Calculated properties

At the HSE level, AgZnCdTlS4 (Ama2) shows a conventional cell volume (Z = 4) of 771.3 Å³.
According to EAM (force field), Ta3WMo (C2/m) has a conventional cell volume of 340.5 Å³ and a number of formula units Z of 4.
According to HSE, GeTc2O6 (C2/m) has a conventional cell volume of 178.2 Å³ and a number of atoms in the cell of 18.
At the r²SCAN level, MgGa3 (Pm-3m) shows a conventional cell volume of 70.58 Å³, a number of atoms in the cell of 4 and a volume per atom of 17.65 Å³.
According to r²SCAN+rVV10, ZnAs2O4 (Pnma) has a conventional cell volume of 394.0 Å³ and a number of atoms in the cell of 28.
According to r²SCAN, W4NbMoGe4Si8 (Amm2) has a conventional cell volume of 509.1 Å³, a number of atoms in the cell of 36 and a volume per atom of 14.14 Å³.
According to DFT-LDA, Al3PAs2 (P3m1) has a conventional cell volume of 260.2 Å³, a number of formula units Z of 2 and a volume per atom of 21.68 Å³.
According to OFR2, La2Y3Pt2 (P-1) has a conventional cell volume (Z = 1) of 193.5 Å³.